First-principles data

## HfWFe4 (space group F-43m)
r²SCAN results
absolute local spin moment on Hf including SOC: 0.24 μB
absolute local spin moment on Fe including SOC: 2.50 μB
total ms (with SOC): 9.17 μB per formula unit

## Li₂CaEuF₈ (space group No. 82)
r²SCAN results
hull distance: 36 meV per atom
E_coh: 4.62 eV atom⁻¹
density ρ: 4.10 g/cm3

## CoPt2Cu3 (space group Pmmm)
SevenNet-l3i5 (machine-learned potential) results
formation energy per atom: -0.1 eV atom⁻¹

## Co₆OF₁₁ (space group No. 8)
r2SCAN+U results
average atomic basin volume of cobalt from Bader analysis: 9.0 Å³
average atomic basin volume of oxygen from Bader analysis: 13.3 Å³
average atomic basin volume of fluorine from Bader analysis: 12.7 Å³